Task: estimate the r2SCAN meta-GGA result for Ni2Cu3Al3 in P-62m.
Answer: nickel 3d density of states at the Fermi energy per eV per nickel atom 0.41, copper 3d density of states at the Fermi energy per eV per copper atom 0.080 and aluminum 3p density of states at the Fermi energy per eV per aluminum atom 0.28

Q: What does r2SCAN meta-GGA give for NbAu8Al2 intermetallic in C2/m?
A: The niobium 4d density of states at the Fermi energy per eV per niobium atom is 1.40, the gold 5d density of states at the Fermi energy per eV per gold atom is 0.10 and the aluminum 3p density of states at the Fermi energy per eV per aluminum atom is 0.32.

Q: What does r2SCAN meta-GGA give for AlCaTeO6 in P-31c?
A: The calcium 3d density of states at the Fermi energy per eV per calcium atom is 0.043, the aluminum 3p density of states at the Fermi energy per eV per aluminum atom is 0.007, the tellurium 5s density of states at the Fermi energy per eV per tellurium atom is 0.001, the tellurium 5p density of states at the Fermi energy per eV per tellurium atom is 0.010 and the oxygen 2p density of states at the Fermi energy per eV per oxygen atom is 0.80.

Q: What does r2SCAN meta-GGA give for Li3Cu4F12 in Im-3?
A: The copper 3d density of states at the Fermi energy per eV per copper atom is 0.93 and the fluorine 2p density of states at the Fermi energy per eV per fluorine atom is 0.081.

Q: What does r2SCAN meta-GGA give for AgIn6Ga2 intermetallic in C2/m?
A: The silver 4d density of states at the Fermi energy per eV per silver atom is 0.053, the indium 5s density of states at the Fermi energy per eV per indium atom is 0.11, the indium 5p density of states at the Fermi energy per eV per indium atom is 0.28, the gallium 4s density of states at the Fermi energy per eV per gallium atom is 0.095 and the gallium 4p density of states at the Fermi energy per eV per gallium atom is 0.28.

Q: What does r2SCAN meta-GGA give for Y3Rh4Sn4 intermetallic in Immm?
A: The yttrium 4d density of states at the Fermi energy per eV per yttrium atom is 0.58, the rhodium 4d density of states at the Fermi energy per eV per rhodium atom is 0.48, the tin 5s density of states at the Fermi energy per eV per tin atom is 0.025 and the tin 5p density of states at the Fermi energy per eV per tin atom is 0.39.

Task: estimate the r2SCAN meta-GGA result for yttrium nickel silicide (Y2Ni12Si7) in P-6.
Answer: yttrium 4d density of states at the Fermi energy per eV per yttrium atom 0.55, nickel 3d density of states at the Fermi energy per eV per nickel atom 0.40 and silicon 3p density of states at the Fermi energy per eV per silicon atom 0.25

Q: What does r2SCAN meta-GGA give for PdPt14Zn intermetallic in Amm2?
A: The palladium 4d density of states at the Fermi energy per eV per palladium atom is 1.36, the platinum 5d density of states at the Fermi energy per eV per platinum atom is 1.57 and the zinc 3d density of states at the Fermi energy per eV per zinc atom is 0.012.